crystal  symmetry  functional  result
RbCuF3  P4/mbm  r2SCAN  energy above hull 0.0 meV/atom; cohesive energy 3.84 eV/atom; density 4.82 g/cm³
C16H10O5  Pc  r2SCAN+rVV10  energy above hull 245 meV/atom; cohesive energy 5.46 eV/atom; density 1.57 g/cm³
Tl2AgGaF6  Fm-3m  r2SCAN  energy above hull 0.0 meV/atom; cohesive energy 3.75 eV/atom; density 7.31 g/cm³; formation energy with spin-orbit coupling -2.189 eV/atom
C18H9BO3  C2/c  r2SCAN+rVV10  energy above hull 332 meV/atom; cohesive energy 5.73 eV/atom; density 1.62 g/cm³